Computed values

Sc2Mg2Si2O [I4/mmm] | DFT-PBEsol | unit cell volume (14 atoms): 248.0 Å³
SnMg2SiO6 [R3] | PET-OMAD-S (machine-learned potential) | unit-cell volume (hexagonal axes): 300.3 Å³ | number of formula units Z: 3
In2AlAsSb2 [P3m1] | DFT (LDA) | volume of the unit cell (Z = 1): 179.6 Å³
CoNi2Ru [Cmmm] | MACE-MPA-0 (machine-learned potential) | cell volume: 94.90 Å³ | number of formula units Z: 2 | volume per atom: 11.86 Å³
CuNa2Cl3 [P-3m1] | PET-OMat-S (machine-learned potential) | conventional cell volume: 123.3 Å³ | number of atoms in the cell: 6
RuMoTi2N2 [Imm2] | PET-MAD-S 1.6 (machine-learned potential) | unit cell volume: 141.0 Å³ | number of formula units Z: 2
In2B2PAs3 [Cm] | DFT (r2SCAN) | unit-cell volume (Z = 2): 315.2 Å³ | volume per atom: 19.70 Å³
AlCu2Ti [P4/mmm] | SG4 | unit cell volume (4 atoms): 54.25 Å³
ZrVZn [Pmma] | DFT (r2SCAN) | unit-cell volume: 601.9 Å³ | number of atoms in the cell: 36
In2Na [P63/mmc] | DFT (r2SCAN) | unit-cell volume: 158.8 Å³ | number of formula units Z: 2
LaAg2Ca [Fm-3m] | hybrid DFT (HSE06) | unit-cell volume (16 atoms): 434.1 Å³ | volume per atom: 27.13 Å³
ZrTaV2Co2 [Amm2] | DFT-PBE | conventional cell volume (24 atoms): 347.3 Å³
zinc-blende CuCl [F-43m] | MS2 | unit cell volume: 155.3 Å³ | number of atoms in the cell: 8 | volume per atom: 19.41 Å³
Pb2Ca [R-3m] | TM | cell volume (hexagonal axes, Z = 3): 297.8 Å³
ZrAg2BaBr8 [P-1] | r2SCAN+rVV10 | unit cell volume: 374.4 Å³ | number of formula units Z: 1
MoNbSi4 [Cmme] | optB88-vdW | unit cell volume: 349.6 Å³ | number of atoms in the cell: 24
Mo4NbAl3 [P4/mmm] | mBEEF | volume of the unit cell (8 atoms): 123.6 Å³ | volume per atom: 15.45 Å³
AlGa2As3 [I-4m2] | PET-OMAD-S (machine-learned potential) | unit cell volume: 273.6 Å³ | number of formula units Z: 2 | volume per atom: 22.80 Å³
Ga3Al3Rh4Ir2 [Pmmm] | HSE12 | conventional cell volume: 159.3 Å³ | number of formula units Z: 1
Fe2AgLiO4 [P-3m1] | r2SCAN+U | unit-cell volume: 86.24 Å³ | number of formula units Z: 1
Hg3ZnSTeSe2 [Amm2] | DFT-PBEsol | volume of the unit cell: 443.4 Å³ | number of atoms in the cell: 16
BaIn2Ge6As2 [R-3m] | DFT (r2SCAN) | unit-cell volume (hexagonal axes, Z = 3): 862.3 Å³
Ba2KO6I [Fm-3m] | DFT (LDA) | volume of the conventional unit cell (Z = 4): 615.7 Å³ | volume per atom: 15.39 Å³
Pt9Sc2Sb [P4/mmm] | DFT (r2SCAN) | cell volume: 192.4 Å³ | number of atoms in the cell: 12
ordered Ge0.375Sn0.625 [P-43m] | DFT (LDA) | conventional cell volume (8 atoms): 233.2 Å³
Hf2S [P63/mmc] | AM05 | unit-cell volume: 113.0 Å³ | number of atoms in the cell: 6
Pd5Ca6 [Immm] | DFT (r2SCAN) | cell volume V: 518.5 Å³ | number of atoms in the cell: 22
Sc2InGa2N5 [R3m] | DFT (r2SCAN) | cell volume (hexagonal axes): 326.6 Å³ | number of formula units Z: 3
UCaAs2 [R-3m] | DFT (r2SCAN) | volume of the unit cell (hexagonal axes, 12 atoms): 314.8 Å³ | volume per atom: 26.23 Å³
WHfS2Se2 [Cm] | rVV10 | volume of the unit cell (12 atoms): 261.4 Å³ | volume per atom: 21.79 Å³
MgZn3S2SeTe [Pm] | PET-OMat-S (machine-learned potential) | volume of the conventional unit cell (8 atoms): 192.7 Å³
Y2GeO5 [Pnma] | DFT (r2SCAN) | cell volume: 417.9 Å³ | number of atoms in the cell: 32